Simulation summary

We ran r²SCAN on MoZrN2 (P63/mmc, no. 194) (temperature: 300) (remark: without scattering by electrons; metallic, and in good metals electrons carry most of the heat; the lattice part leaves out scattering by electrons, so may be too high) and found that its lattice thermal conductivity in its best direction at 300 K by the Boltzmann equation in r2SCAN is 30.12 W/(m K), its mean lattice thermal conductivity with one isotope of each element at 300 K by the Boltzmann equation in r2SCAN is 29.07 W/(m K), its lattice thermal conductivity along a at 300 K by the Boltzmann equation in r2SCAN is 30.12 W/(m K), its lattice thermal conductivity along b at 300 K by the Boltzmann equation in r2SCAN is 30.12 W/(m K) and its lattice thermal conductivity along c at 300 K by the Boltzmann equation in r2SCAN is 11.39 W/(m K).
We ran r²SCAN on w-AlN and found that its lattice thermal conductivity in its best direction at 300 K by the Boltzmann equation in r2SCAN is 341.69 W/(m K).
We ran r²SCAN+rVV10 on ZnCsP (Cmce, no. 64) (temperature: 300) and found that its lattice thermal conductivity in its best direction at 300 K by the Boltzmann equation in r2SCAN is 1.77 W/(m K), its mean lattice thermal conductivity with one isotope of each element at 300 K by the Boltzmann equation in r2SCAN is 1.47 W/(m K), its share of the heat-carrying phonons' scattering that is by four-phonon collisions at 300 K by the Boltzmann equation in r2SCAN is 12.7 %, its free path beyond which half of the heat is carried at 300 K by the Boltzmann equation in r2SCAN is 11.7 nm, its lattice thermal conductivity along a at 300 K by the Boltzmann equation in r2SCAN is 0.89 W/(m K) and its lattice thermal conductivity along b at 300 K by the Boltzmann equation in r2SCAN is 1.71 W/(m K).
When VCsN2 (Cmce, no. 64) is calculated with r²SCAN, the lattice thermal conductivity in its best direction at 300 K by the Boltzmann equation in r2SCAN is 6.73 W/(m K).